According to r2SCAN, quasi-harmonic to first order, at constant pressure, with the electrons' part, if any, the Mn-Pd compound MnPd$_2$ (space group Pnma, orthorhombic) has a constant-pressure heat capacity C$_p$ at 300 K computed with the r2SCAN functional of 73.8 J/(mol K).
At the r2SCAN, quasi-harmonic to first order, at constant pressure, with the electrons' part, if any level, La$_3$Ni$_2$B$_2$N$_3$ (space group I4/mmm, tetragonal) shows a constant-pressure heat capacity C$_p$ at 300 K computed with the r2SCAN functional of 213 J/(mol K).
At the r2SCAN, quasi-harmonic to first order, at constant pressure, with the electrons' part, if any level, MgCdSi$_2$As$_4$ (space group I-4, tetragonal) shows a constant-pressure heat capacity C$_p$ at 300 K computed with the r2SCAN functional of 180.0 J/(mol K).
According to r2SCAN, quasi-harmonic to first order, at constant pressure, with the electrons' part, if any, YThB5 (space group P21/c) has a constant-pressure heat capacity C$_p$ at 300 K computed with the r2SCAN functional of 116.9 J/(mol K).
According to r2SCAN, quasi-harmonic to first order, at constant pressure, with the electrons' part, if any, InVO4 (space group Cmcm) has a constant-pressure heat capacity C$_p$ at 300 K computed with the r2SCAN functional of 110.4 J/(mol K).
According to r2SCAN, quasi-harmonic to first order, at constant pressure, with the electrons' part, if any, MnCo (space group Pm-3m) has a constant-pressure heat capacity C$_p$ at 300 K computed with the r2SCAN functional of 46.6 J/(mol K).
According to r2SCAN, quasi-harmonic to first order, at constant pressure, with the electrons' part, if any, La$_2$InTe (lanthanum indium telluride) (space group Cmcm, orthorhombic) has a constant-pressure heat capacity C$_p$ at 300 K computed with the r2SCAN functional of 101.2 J/(mol K).
According to r2SCAN, quasi-harmonic to first order, at constant pressure, with the electrons' part, if any, ScRh(BO$_3$)$_2$ (space group R-3, rhombohedral) has a constant-pressure heat capacity C$_p$ at 300 K computed with the r2SCAN functional of 153 J/(mol K).
At the r2SCAN, quasi-harmonic to first order, at constant pressure, with the electrons' part, if any level, Sc$_2$CdN (scandium cadmium nitride) (space group Pmmn, orthorhombic) shows a constant-pressure heat capacity C$_p$ at 300 K computed with the r2SCAN functional of 88.4 J/(mol K).
At the r2SCAN, quasi-harmonic to first order, at constant pressure, with the electrons' part, if any level, Si$_2$C$_5$ (space group Pna2$_1$, orthorhombic) shows a constant-pressure heat capacity C$_p$ at 300 K computed with the r2SCAN functional of 109.9 J/(mol K).
According to r2SCAN, quasi-harmonic to first order, at constant pressure, with the electrons' part, if any, ScAl3N4 (space group Cm) has a constant-pressure heat capacity C$_p$ at 300 K computed with the r2SCAN functional of 129.6 J/(mol K).
According to r2SCAN, quasi-harmonic to first order, at constant pressure, with the electrons' part, if any, orthorhombic SmAlO$_3$ has a constant-pressure heat capacity C$_p$ at 300 K computed with the r2SCAN functional of 92.5 J/(mol K).
At the r2SCAN, quasi-harmonic to first order, at constant pressure, with the electrons' part, if any level, the Rh-Cu compound RhCu$_8$ (space group I4/mmm, tetragonal) shows a constant-pressure heat capacity C$_p$ at 300 K computed with the r2SCAN functional of 219.6 J/(mol K).
At the r2SCAN, quasi-harmonic to first order, at constant pressure, with the electrons' part, if any level, V$_3$Cr$_3$GaGe (vanadium chromium gallium germanide) (space group Ia-3, cubic) shows a constant-pressure heat capacity C$_p$ at 300 K computed with the r2SCAN functional of 188.0 J/(mol K).
At the r2SCAN, quasi-harmonic to first order, at constant pressure, with the electrons' part, if any level, CuAl2-type Ta$_2$Ni (space group I4/mcm, tetragonal) shows a constant-pressure heat capacity C$_p$ at 300 K computed with the r2SCAN functional of 73.2 J/(mol K).